Simulation summary

RPBE gives the (112) surface of Sc2Co2NiSi (Cmcm) a non-dissociative N2 adsorption energy with the RPBE functional of -0.95 eV.